DFT results

[DFT (LDA)] YSc2In2N5 (Imm2, orthorhombic): unit cell volume (Z = 2) = 241.3 Å³, volume per atom = 12.06 Å³
[r2SCAN+rVV10] Cs2AgNbSe4 (I-4, tetragonal): volume of the conventional unit cell (Z = 2) = 559.8 Å³